Calculated properties

Q: What does r²SCAN give for AlAs$_{3}$In$_{2}$ in Pm, monoclinic?
A: The cell volume is 317.3 Å³ and the number of atoms in the cell is 12.

Q: What does GGA-PBEsol give for Ag$_{2}$In$_{2}$SeTe$_{5}$Zr$_{2}$ in Pm, monoclinic?
A: The cell volume is 328.3 Å³ and the number of formula units Z is 1.

Task: estimate the PET-MAD-S 1.6 (machine-learned potential) result for InGa3As4 in P-4m2.
Answer: cell volume 193.5 Å³ and number of atoms in the cell 8

Task: estimate the GGA-PBEsol result for Fe$_{3}$Ni$_{2}$PtRh$_{2}$ in Cm, monoclinic.
Answer: cell volume 196.8 Å³ and number of atoms in the cell 16

Task: estimate the GGA-PBEsol result for BiIn in P4/nmm, tetragonal.
Answer: cell volume 116.5 Å³ and number of formula units Z 2

Q: What does GGA-PBEsol give for ZnAl2SnN4 in I-42m?
A: The cell volume is 189.3 Å³ and the number of formula units Z is 2.

Q: What does rev-vdW-DF2 give for S$_{4}$Se$_{2}$V$_{2}$W in P$\bar{6}$m2, hexagonal?
A: The cell volume is 167.8 Å³ and the number of formula units Z is 1.

Q: What does r²SCAN give for Ni$_{4}$PtRh$_{3}$ in C222, orthorhombic?
A: The cell volume is 201.9 Å³, the number of atoms in the cell is 16 and the volume per atom is 12.62 Å³.

Task: estimate the SevenNet-0 (machine-learned potential) result for AuLu$_{2}$O$_{6}$Sc in P$\bar{1}$, triclinic.
Answer: cell volume (10 atoms) 125.8 Å³

Task: estimate the r²SCAN result for Co$_{2}$Ir$_{2}$Sb$_{4}$Se$_{3}$Te in P1, triclinic.
Answer: cell volume 236.4 Å³ and number of atoms in the cell 12

Task: estimate the GGA-PBE result for C$_{5}$Pb$_{2}$Si$_{3}$ in R3m, rhombohedral.
Answer: cell volume (hexagonal axes) 404.6 Å³, number of formula units Z 3 and volume per atom 13.49 Å³

Q: What does r²SCAN give for LuP3O9 in Cc?
A: The cell volume (Z = 4) is 742.0 Å³.

Q: What does PET-OMat-S (machine-learned potential) give for BaGe$_{3}$Se$_{4}$ in Pm, monoclinic?
A: The cell volume (Z = 1) is 222.0 Å³.

Q: What does r²SCAN give for Cr$_{7}$Nb$_{5}$O$_{24}$ in Cmm2, orthorhombic?
A: The cell volume is 763.9 Å³, the number of formula units Z is 2 and the volume per atom is 10.61 Å³.

Task: estimate the rev-vdW-DF2 result for WMoSe4 in P-6m2.
Answer: cell volume 126.1 Å³ and number of atoms in the cell 6

Task: estimate the GGA-PBEsol result for villiaumite (FNa).
Answer: cell volume (Z = 4) 100.3 Å³ and volume per atom 12.53 Å³